Crystal & Symmetry & Functional & Real relative permittivity (n² − k²) at 633 nm & ε″(633 nm) \\
\hline
Mg2In5Bi5 & C2/m & r²SCAN+rVV10 & -14 & 35 \\
La2MgIr4Ga3 & P-4m2 & r2SCAN & 4.7 & 22 \\
CaCePt4 & F-43m & r2SCAN & -3.3 & 21 \\
CaPd2Ag4 & I4/mmm & r2SCAN & -8.5 & 12 \\
Nb3GaSi & Cmmm & r2SCAN & 4.1 & 21 \\
ScCoPtAl & F-43m & r2SCAN & 3.0 & 17 \\
V3GeC & Cmcm & r2SCAN & -2.1 & 21 \\
ZrPt5Al & P4/mmm & r2SCAN & 23 & 41 \\
NiZn5 & P-62m & r2SCAN & 1.5 & 14 \\
TaIr2Zn & I4/mmm & r2SCAN & 17 & 18 \\
La2IrSn2 & C2/m & r2SCAN & 5.9 & 19 \\
Sc6Ge2As3Te & C2/m & r2SCAN & 6.3 & 12 \\
Ru2NiSi & P4/mmm & r2SCAN & -2.8 & 25 \\
ThZn4 & I4/mmm & r2SCAN & -2.6 & 21 \\
Ca3YPd8 & R3m & r2SCAN & -5.5 & 17 \\
HoFe2B2 & I4/mmm & r2SCAN & 4.5 & 19 \\